Simulation summary

orthorhombic B₄GeO₇ [Pmn2₁, No. 31]; r2SCAN; dimensionless Fröhlich coupling strength for electrons: 2.46; conduction-band polaron binding energy: 213 meV; conduction-band polaron mass: 1.5 m₀; Frohlich coupling strength for holes: 3.64; hole-polaron binding energy Eb: 321 meV; polaron mass for holes: 4.3 m₀
monoclinic strontium zinc titanium oxide (SrZnTi₂O₆) [C2/c, No. 15]; r2SCAN; dimensionless Fröhlich coupling strength for electrons: 6.25; Frohlich coupling strength for holes: 4.65; hole-polaron binding energy Eb: 320 meV; averaged LO-phonon energy ELO: 63 meV
Ba2MoO5 [P1]; r2SCAN; dimensionless Fröhlich coupling strength for electrons: 10.2; averaged LO-phonon energy ELO: 40 meV
cubic gold sulfide (Au₂S) [Pn3̄m, No. 224]; r2SCAN; dimensionless Fröhlich coupling strength for electrons: 0.045; conduction-band polaron binding energy: 0.56 meV; conduction-band polaron mass: 0.25 m₀; Frohlich coupling strength for holes: 0.100; hole-polaron binding energy Eb: 1.3 meV; polaron mass for holes: 1.7 m₀
monoclinic lithium gallium bromide (LiGaBr₃) [P2₁/m, No. 11]; r²SCAN+rVV10 and r²SCAN; dimensionless Fröhlich coupling strength for electrons: 4.13; conduction-band polaron binding energy: 125 meV; conduction-band polaron mass: 3.6 m₀; Frohlich coupling strength for holes: 6.09; averaged LO-phonon energy ELO: 28 meV
Li2B10H10 [P6422]; r2SCAN; dimensionless Fröhlich coupling strength for electrons: 3.56; conduction-band polaron binding energy: 156 meV; averaged LO-phonon energy ELO: 42 meV
monoclinic GaKO₁₂P₄ [C2/m, No. 12]; r2SCAN; dimensionless Fröhlich coupling strength for electrons: 3.07; conduction-band polaron binding energy: 197 meV; conduction-band polaron mass: 1.1 m₀; Frohlich coupling strength for holes: 11.7; averaged LO-phonon energy ELO: 61 meV
rhombohedral F₂HLi [R3̄m, No. 166]; r2SCAN; dimensionless Fröhlich coupling strength for electrons: 4.23; conduction-band polaron binding energy: 496 meV; conduction-band polaron mass: 2.1 m₀; Frohlich coupling strength for holes: 11.9; averaged LO-phonon energy ELO: 110 meV
BaLaCuS3 [Pnma]; r2SCAN; dimensionless Fröhlich coupling strength for electrons: 1.89; conduction-band polaron binding energy: 61 meV; conduction-band polaron mass: 1.4 m₀; Frohlich coupling strength for holes: 2.04; hole-polaron binding energy Eb: 66 meV; polaron mass for holes: 2.1 m₀
monoclinic F₆GeZr [P2/c, No. 13]; r²SCAN+rVV10 and r²SCAN; dimensionless Fröhlich coupling strength for electrons: 12.5; Frohlich coupling strength for holes: 8.21; averaged LO-phonon energy ELO: 46 meV
ilmenite-type MgO₃Sn [R3̄, No. 148]; r2SCAN; dimensionless Fröhlich coupling strength for electrons: 1.36; conduction-band polaron binding energy: 108 meV; conduction-band polaron mass: 0.41 m₀; Frohlich coupling strength for holes: 3.85; hole-polaron binding energy Eb: 316 meV
orthorhombic gallium aluminum nitride (GaAl₃N₄) [Pmn2₁, No. 31]; r2SCAN; dimensionless Fröhlich coupling strength for electrons: 0.665; conduction-band polaron binding energy: 71 meV; conduction-band polaron mass: 0.34 m₀; Frohlich coupling strength for holes: 1.47; hole-polaron binding energy Eb: 159 meV
triclinic GaPSe₃Te [P1, No. 1]; r²SCAN+rVV10 and r²SCAN; dimensionless Fröhlich coupling strength for electrons: 0.756; conduction-band polaron binding energy: 16 meV; conduction-band polaron mass: 0.67 m₀; Frohlich coupling strength for holes: 0.793; hole-polaron binding energy Eb: 17 meV; polaron mass for holes: 0.68 m₀
zinc-blende ZnS [F-43m]; r2SCAN; dimensionless Fröhlich coupling strength for electrons: 0.531; conduction-band polaron binding energy: 23 meV; conduction-band polaron mass: 0.22 m₀; Frohlich coupling strength for holes: 1.04; hole-polaron binding energy Eb: 45 meV; polaron mass for holes: 0.98 m₀
tetragonal sodium magnesium antimonide (NaMgSb) [P4/nmm, No. 129]; r²SCAN+rVV10 and r²SCAN; dimensionless Fröhlich coupling strength for electrons: 1.02; conduction-band polaron binding energy: 22 meV; conduction-band polaron mass: 0.49 m₀; Frohlich coupling strength for holes: 1.30; hole-polaron binding energy Eb: 29 meV; polaron mass for holes: 0.64 m₀
antifluorite Na₂O; r2SCAN; dimensionless Fröhlich coupling strength for electrons: 1.86; conduction-band polaron binding energy: 106 meV; conduction-band polaron mass: 0.52 m₀; averaged LO-phonon energy ELO: 56 meV
melilite-type Be₂Er₂GeO₇; r2SCAN; dimensionless Fröhlich coupling strength for electrons: 2.11; conduction-band polaron binding energy: 141 meV; conduction-band polaron mass: 0.72 m₀; averaged LO-phonon energy ELO: 65 meV
orthorhombic Al₅As₃S₃ [Pmm2, No. 25]; r2SCAN; dimensionless Fröhlich coupling strength for electrons: 0.532; conduction-band polaron binding energy: 25 meV; conduction-band polaron mass: 0.41 m₀; Frohlich coupling strength for holes: 0.664; hole-polaron binding energy Eb: 32 meV; polaron mass for holes: 0.53 m₀
BaMgSnTe3 [P21/m]; r²SCAN+rVV10 and r²SCAN; dimensionless Fröhlich coupling strength for electrons: 1.84; conduction-band polaron binding energy: 32 meV; conduction-band polaron mass: 0.89 m₀; averaged LO-phonon energy ELO: 17 meV
C18H16N14O2Zn [P-1]; r²SCAN+rVV10 and r²SCAN; dimensionless Fröhlich coupling strength for electrons: 3.59; conduction-band polaron binding energy: 125 meV; averaged LO-phonon energy ELO: 34 meV